DFT results

1. monoclinic Mg₆Ag₅Ge (space group P2/m): r2SCAN principal component of the electric field gradient at the germanium site 1.72 ×10²¹ V/m², quadrupole asymmetry parameter for germanium 1, magnitude of CQ(Ge) 8.17 MHz, highest zero-field quadrupole resonance frequency of the Ge nuclei 1.24 MHz
2. LaAgMgFeO6 (space group Pc): r2SCAN+U principal component of the electric field gradient at the magnesium site -0.78 ×10²¹ V/m², quadrupole asymmetry parameter for magnesium 0.57, magnitude of CQ(Mg) 3.77 MHz, highest zero-field quadrupole resonance frequency of the Mg nuclei 1.07 MHz, principal component of the electric field gradient at the iron site -5.09 ×10²¹ V/m², quadrupole asymmetry parameter for iron 0.19